Calculations on LaGeS3 (space group P21/c) (at a temperature of 300 K) with r²SCAN yield a cubic forces at classical thermal displacements percent of harmonic of 18, a four phonon percent of heat carrying phonons scattering of 6 and a tunnelling percent of conductivity of 11.
With r²SCAN, we obtain for orthorhombic copper zinc silicon selenide (at a temperature of 600 K) a cubic forces at classical thermal displacements percent of harmonic of 30, a four phonon percent of heat carrying phonons scattering of 22 and a tunnelling percent of conductivity of 8.